Computed values

HSE06 + SOC predicts that hexagonal MoS2 (space group P-6m2) has an undoped thermopower at 900 K with ∇T along a of -407 μV/K and a c-axis Seebeck coefficient αc (undoped, T = 900 K) of 751 μV/K.

HSE06 + SOC predicts that tetragonal In2AlSb3 (space group I-4m2) has an undoped thermopower at 600 K with ∇T along a of -442 μV/K, an undoped thermopower at 900 K with ∇T along a of -316 μV/K, a c-axis Seebeck coefficient αc (undoped, T = 600 K) of -417 μV/K and a c-axis Seebeck coefficient αc (undoped, T = 900 K) of -280 μV/K.

r2SCAN + SOC predicts that As2Te2S (space group P-1) (remark: The undoped crystal's own electrons and holes change the coefficient by 10 μV/K or more up to 10¹⁹ per cm³ at 600 K and up to 10²⁰ at 900 K, and the second set's often at heavier doping and lower temperature too. Those values, of which some even have their sign reversed, hang on the gap, and on giving electrons and holes the same relaxation time. r2SCAN usually makes a gap too narrow. HSE06 gives these bands a gap of 0.74 eV) has an intrinsic thermopower along the third most conductive direction at 300 K of -368 μV/K, an intrinsic thermopower along the third most conductive direction at 600 K of -161 μV/K and an intrinsic thermopower along the third most conductive direction at 900 K of -69 μV/K.

HSE06 + SOC gives Ba2SiTe4 (space group P21/m) an undoped Seebeck coefficient at 900 K of 154 μV/K.

r2SCAN + SOC gives tetragonal Sr2BiGaO6 (space group I4/m) (remark: The undoped crystal's own electrons and holes change the coefficient by 10 μV/K or more up to 10¹⁹ per cm³ at 900 K, and the second set's often at heavier doping and lower temperature too. Those values hang on the gap, and on giving electrons and holes the same relaxation time. r2SCAN usually makes a gap too narrow. HSE06 gives these bands a gap of 1.80 eV) an undoped thermopower at 600 K with ∇T along a of -673 μV/K, an undoped thermopower at 900 K with ∇T along a of -457 μV/K, a c-axis Seebeck coefficient αc (undoped, T = 600 K) of -474 μV/K and a c-axis Seebeck coefficient αc (undoped, T = 900 K) of -334 μV/K.

HSE06 + SOC predicts that trigonal Ca2Bi2Se5 (space group P-3m1) has an undoped Seebeck coefficient at 600 K of -209 μV/K and an undoped Seebeck coefficient at 900 K of -164 μV/K.

r2SCAN + SOC predicts that chalcopyrite AgGaSe2 (space group I-42d) (remark: The undoped crystal's own electrons and holes change the coefficient by 10 μV/K or more up to 10¹⁸ per cm³ at 900 K, and the second set's often at heavier doping and lower temperature too. Those values hang on the gap, and on giving electrons and holes the same relaxation time. r2SCAN usually makes a gap too narrow. HSE06 gives these bands a gap of 1.37 eV) has an undoped Seebeck coefficient at 600 K of -505 μV/K and an undoped Seebeck coefficient at 900 K of -354 μV/K.

r2SCAN + SOC predicts that orthorhombic TiPdSi (space group Pnma) (remark: The undoped crystal's own electrons and holes change the coefficient by 10 μV/K or more up to 10²¹ per cm³ at 300 K, up to 10²¹ at 600 K and up to 10²¹ at 900 K, and the second set's often at heavier doping and lower temperature too. Those values hang on the overlap, and on giving electrons and holes the same relaxation time. HSE06 gives these bands no gap) has an undoped thermopower at 300 K with ∇T along a of 63 μV/K, an undoped thermopower at 600 K with ∇T along a of 51 μV/K, an undoped thermopower at 900 K with ∇T along a of 32 μV/K, an undoped thermopower at 300 K with ∇T along b of 10 μV/K, an undoped thermopower at 600 K with ∇T along b of 2 μV/K and an undoped thermopower at 900 K with ∇T along b of 10 μV/K.

r2SCAN + SOC predicts that tetragonal Hg4TeSeS2 (space group I-42m) (remark: The undoped crystal's own electrons and holes change the coefficient by 10 μV/K or more up to 10¹⁹ per cm³ at 300 K, up to 10²⁰ at 600 K and up to 10²⁰ at 900 K, and the second set's often at heavier doping and lower temperature too. Those values, of which some even have their sign reversed, hang on the gap, and on giving electrons and holes the same relaxation time. r2SCAN usually makes a gap too narrow) has an undoped thermopower at 300 K with ∇T along a of -64 μV/K, an undoped thermopower at 600 K with ∇T along a of -47 μV/K, an undoped thermopower at 900 K with ∇T along a of -35 μV/K, a c-axis Seebeck coefficient αc (undoped, T = 300 K) of -49 μV/K, a c-axis Seebeck coefficient αc (undoped, T = 600 K) of -54 μV/K and a c-axis Seebeck coefficient αc (undoped, T = 900 K) of -48 μV/K.

HSE06 + SOC gives orthorhombic Cu2ZnSiTe2Se2 (space group Fmm2) an undoped Seebeck coefficient at 600 K of -190 μV/K and an undoped Seebeck coefficient at 900 K of -162 μV/K.

r2SCAN + SOC predicts that monoclinic TiS3 (space group P21/m) (remark: The undoped crystal's own electrons and holes change the coefficient by 10 μV/K or more up to 10¹⁹ per cm³ at 600 K and up to 10¹⁹ at 900 K, and the second set's often at heavier doping and lower temperature too. Those values hang on the gap, and on giving electrons and holes the same relaxation time. r2SCAN usually makes a gap too narrow. HSE06 gives these bands a gap of 1.08 eV) has an undoped Seebeck coefficient along the best-conducting direction at 300 K of 644 μV/K, an undoped Seebeck coefficient along the best-conducting direction at 600 K of -177 μV/K, an undoped Seebeck coefficient along the best-conducting direction at 900 K of -82 μV/K, a 300 K undoped thermopower along the axis of second-highest σ of -377 μV/K, a 600 K undoped thermopower along the axis of second-highest σ of 364 μV/K and a 900 K undoped thermopower along the axis of second-highest σ of 264 μV/K.

r2SCAN + SOC gives tetragonal Cd2GeSiP4 (space group I-4) an undoped thermopower at 900 K with ∇T along a of -184 μV/K and a c-axis Seebeck coefficient αc (undoped, T = 900 K) of -190 μV/K.

HSE06 + SOC predicts that cubic Cd4Te3Se (space group P-43m) has an undoped Seebeck coefficient at 600 K of -678 μV/K and an undoped Seebeck coefficient at 900 K of -442 μV/K.

HSE06 + SOC predicts that tetragonal Hg3CdS4 (space group I-42m) has an undoped Seebeck coefficient at 600 K of -485 μV/K and an undoped Seebeck coefficient at 900 K of -302 μV/K.

r2SCAN + SOC predicts that tetragonal ZnInGaTe4 (space group I-4) has an undoped thermopower at 600 K with ∇T along a of -411 μV/K, an undoped thermopower at 900 K with ∇T along a of -307 μV/K, a c-axis Seebeck coefficient αc (undoped, T = 600 K) of -231 μV/K and a c-axis Seebeck coefficient αc (undoped, T = 900 K) of -72 μV/K.

HSE06 + SOC gives TlSe-type InGaTe2 (space group I4/mcm) an undoped thermopower at 300 K with ∇T along a of 91 μV/K, an undoped thermopower at 600 K with ∇T along a of 57 μV/K, an undoped thermopower at 900 K with ∇T along a of 34 μV/K, a c-axis Seebeck coefficient αc (undoped, T = 300 K) of -112 μV/K, a c-axis Seebeck coefficient αc (undoped, T = 600 K) of -170 μV/K and a c-axis Seebeck coefficient αc (undoped, T = 900 K) of -193 μV/K.

r2SCAN + SOC gives monoclinic Mg2ZnN2 (space group C2/m) (remark: The undoped crystal's own electrons and holes change the coefficient by 10 μV/K or more up to 10¹⁹ per cm³ at 900 K, and the second set's often at heavier doping and lower temperature too. Those values hang on the gap, and on giving electrons and holes the same relaxation time. r2SCAN usually makes a gap too narrow. HSE06 gives these bands a gap of 1.71 eV) an undoped Seebeck coefficient along the best-conducting direction at 600 K of -654 μV/K, an undoped Seebeck coefficient along the best-conducting direction at 900 K of -442 μV/K, a 600 K undoped thermopower along the axis of second-highest σ of -652 μV/K, a 900 K undoped thermopower along the axis of second-highest σ of -436 μV/K, an intrinsic thermopower along the third most conductive direction at 600 K of -778 μV/K and an intrinsic thermopower along the third most conductive direction at 900 K of -526 μV/K.

r2SCAN + SOC predicts that tetragonal Hf2Ni2AlSb (space group I-42d) (remark: The undoped crystal's own electrons and holes change the coefficient by 10 μV/K or more up to 10¹⁹ per cm³ at 600 K and up to 10²⁰ at 900 K, and the second set's often at heavier doping and lower temperature too. Those values, of which some even have their sign reversed, hang on the gap, and on giving electrons and holes the same relaxation time. HSE06 gives these bands a gap of 0.59 eV) has an undoped thermopower at 300 K with ∇T along a of -463 μV/K, an undoped thermopower at 600 K with ∇T along a of -290 μV/K, an undoped thermopower at 900 K with ∇T along a of -250 μV/K, a c-axis Seebeck coefficient αc (undoped, T = 300 K) of -329 μV/K, a c-axis Seebeck coefficient αc (undoped, T = 600 K) of -348 μV/K and a c-axis Seebeck coefficient αc (undoped, T = 900 K) of -294 μV/K.

HSE06 + SOC gives tetragonal KCdSb (space group P4/nmm) an undoped thermopower at 300 K with ∇T along a of -94 μV/K, an undoped thermopower at 600 K with ∇T along a of -83 μV/K and an undoped thermopower at 900 K with ∇T along a of -70 μV/K.

HSE06 + SOC predicts that cubic TaMnCoAl (space group F-43m) has an undoped Seebeck coefficient at 900 K of 383 μV/K.

r2SCAN + SOC gives rhombohedral Tl6TeO12 (space group R-3) (remark: The undoped crystal's own electrons and holes change the coefficient by 10 μV/K or more up to 10²⁰ per cm³ at 300 K, up to 10²¹ at 600 K and up to 10²¹ at 900 K, and the second set's often at heavier doping and lower temperature too. Those values, of which some even have their sign reversed, hang on the gap, and on giving electrons and holes the same relaxation time. r2SCAN usually makes a gap too narrow. HSE06 gives these bands a gap of 0.81 eV; The holes are so heavy that they may hop rather than move in bands, which the calculation assumes) an undoped Seebeck coefficient at 300 K of -126 μV/K, an undoped Seebeck coefficient at 600 K of -100 μV/K and an undoped Seebeck coefficient at 900 K of -93 μV/K.

r2SCAN + SOC gives Ba2SiN2 (space group Cmce) (remark: The undoped crystal's own electrons and holes change the coefficient by 10 μV/K or more up to 10²⁰ per cm³ at 300 K, up to 10²⁰ at 600 K and up to 10²¹ at 900 K, and the second set's often at heavier doping and lower temperature too. Those values, of which some even have their sign reversed, hang on the overlap, and on giving electrons and holes the same relaxation time. r2SCAN can close a real gap) an undoped thermopower at 300 K with ∇T along a of 5 μV/K, an undoped thermopower at 600 K with ∇T along a of -5 μV/K, an undoped thermopower at 900 K with ∇T along a of -12 μV/K, an undoped thermopower at 300 K with ∇T along b of -48 μV/K, an undoped thermopower at 600 K with ∇T along b of -23 μV/K and an undoped thermopower at 900 K with ∇T along b of -7 μV/K.

HSE06 + SOC gives monoclinic Sr3Zn2P4 (space group C2/m) an undoped Seebeck coefficient along the best-conducting direction at 300 K of 192 μV/K, an undoped Seebeck coefficient along the best-conducting direction at 600 K of 136 μV/K, an undoped Seebeck coefficient along the best-conducting direction at 900 K of 110 μV/K, a 300 K undoped thermopower along the axis of second-highest σ of -170 μV/K, a 600 K undoped thermopower along the axis of second-highest σ of -129 μV/K and a 900 K undoped thermopower along the axis of second-highest σ of -113 μV/K.

HSE06 + SOC predicts that tetragonal Ba4SbPO (space group I4mm) has an undoped Seebeck coefficient at 600 K of -180 μV/K and an undoped Seebeck coefficient at 900 K of -175 μV/K.

r2SCAN + SOC predicts that rhombohedral HgInPSe (space group R3m) (remark: The undoped crystal's own electrons and holes change the coefficient by 10 μV/K or more up to 10¹⁸ per cm³ at 300 K, up to 10¹⁹ at 600 K and up to 10¹⁹ at 900 K, and the second set's often at heavier doping and lower temperature too. Those values, of which some even have their sign reversed, hang on the gap, and on giving electrons and holes the same relaxation time. r2SCAN usually makes a gap too narrow. HSE06 gives these bands a gap of 0.55 eV) has an undoped thermopower at 300 K with ∇T along a of -245 μV/K, an undoped thermopower at 600 K with ∇T along a of -129 μV/K, an undoped thermopower at 900 K with ∇T along a of -89 μV/K, a c-axis Seebeck coefficient αc (undoped, T = 300 K) of -320 μV/K, a c-axis Seebeck coefficient αc (undoped, T = 600 K) of -180 μV/K and a c-axis Seebeck coefficient αc (undoped, T = 900 K) of -139 μV/K.

r2SCAN + SOC predicts that β-AgBiSe2 (remark: The undoped crystal's own electrons and holes change the coefficient by 10 μV/K or more up to 10¹⁸ per cm³ at 300 K, up to 10¹⁹ at 600 K and up to 10²⁰ at 900 K, and the second set's often at heavier doping and lower temperature too. Those values hang on the gap, and on giving electrons and holes the same relaxation time. r2SCAN usually makes a gap too narrow. HSE06 gives these bands a gap of 0.38 eV) has an undoped thermopower at 300 K with ∇T along a of 26 μV/K, an undoped thermopower at 600 K with ∇T along a of 52 μV/K, an undoped thermopower at 900 K with ∇T along a of 73 μV/K, a c-axis Seebeck coefficient αc (undoped, T = 300 K) of 457 μV/K, a c-axis Seebeck coefficient αc (undoped, T = 600 K) of 383 μV/K and a c-axis Seebeck coefficient αc (undoped, T = 900 K) of 293 μV/K.

r2SCAN + SOC gives hexagonal BaAuSb (space group P63/mmc) (remark: The undoped crystal's own electrons and holes change the coefficient by 10 μV/K or more up to 10²⁰ per cm³ at 300 K, up to 10²⁰ at 600 K and up to 10²⁰ at 900 K, and the second set's often at heavier doping and lower temperature too. Those values, of which some even have their sign reversed, hang on the overlap, and on giving electrons and holes the same relaxation time. r2SCAN can close a real gap) an undoped Seebeck coefficient at 300 K of 16 μV/K, an undoped Seebeck coefficient at 600 K of -7 μV/K and an undoped Seebeck coefficient at 900 K of -21 μV/K.

HSE06 + SOC predicts that HfZrTiPd4As4 (space group Pm) has an undoped Seebeck coefficient along the best-conducting direction at 300 K of 8 μV/K, an undoped Seebeck coefficient along the best-conducting direction at 600 K of 16 μV/K, an undoped Seebeck coefficient along the best-conducting direction at 900 K of 25 μV/K, a 300 K undoped thermopower along the axis of second-highest σ of 3 μV/K, a 600 K undoped thermopower along the axis of second-highest σ of 0 μV/K and a 900 K undoped thermopower along the axis of second-highest σ of 1 μV/K.

r2SCAN + SOC predicts that monoclinic V2MoO8 (space group C2/m) (remark: The undoped crystal's own electrons and holes change the coefficient by 10 μV/K or more up to 10²⁰ per cm³ at 300 K, up to 10²¹ at 600 K and up to 10²¹ at 900 K, and the second set's often at heavier doping and lower temperature too. Those values, of which some even have their sign reversed, hang on the gap, and on giving electrons and holes the same relaxation time. r2SCAN usually makes a gap too narrow) has an intrinsic thermopower along the third most conductive direction at 300 K of 502 μV/K, an intrinsic thermopower along the third most conductive direction at 600 K of 473 μV/K and an intrinsic thermopower along the third most conductive direction at 900 K of 449 μV/K.

r2SCAN + SOC predicts that NbAs (space group I41md) (remark: The undoped crystal's own electrons and holes change the coefficient by 10 μV/K or more up to 10²⁰ per cm³ at 300 K, up to 10²⁰ at 600 K and up to 10²¹ at 900 K, and the second set's often at heavier doping and lower temperature too. Those values, of which some even have their sign reversed, hang on the overlap, and on giving electrons and holes the same relaxation time. r2SCAN can close a real gap. HSE06 gives these bands no gap) has an undoped thermopower at 300 K with ∇T along a of -17 μV/K, an undoped thermopower at 600 K with ∇T along a of -8 μV/K, an undoped thermopower at 900 K with ∇T along a of -7 μV/K, a c-axis Seebeck coefficient αc (undoped, T = 300 K) of 0 μV/K, a c-axis Seebeck coefficient αc (undoped, T = 600 K) of -10 μV/K and a c-axis Seebeck coefficient αc (undoped, T = 900 K) of -28 μV/K.

HSE06 + SOC gives half-Heusler LiMgAs an undoped Seebeck coefficient at 900 K of -461 μV/K.

r2SCAN + SOC gives antiperovskite Y3InC (remark: The undoped crystal's own electrons and holes change the coefficient by 10 μV/K or more up to 10²⁰ per cm³ at 300 K, up to 10²⁰ at 600 K and up to 10²¹ at 900 K, and the second set's often at heavier doping and lower temperature too. Those values, of which some even have their sign reversed, hang on the overlap, and on giving electrons and holes the same relaxation time. r2SCAN can close a real gap. HSE06 gives these bands no gap) an undoped Seebeck coefficient at 300 K of -41 μV/K, an undoped Seebeck coefficient at 600 K of -30 μV/K and an undoped Seebeck coefficient at 900 K of -22 μV/K.